Computed values

- Ti2S3Se (Pm, monoclinic): r²SCAN+D3(BJ) volume of the conventional unit cell (6 atoms) 118.8 Å³
- In4AsPO10 (P1): MACE-MPA-0 (machine-learned potential) volume of the conventional unit cell 216.8 Å³, number of atoms in the cell 16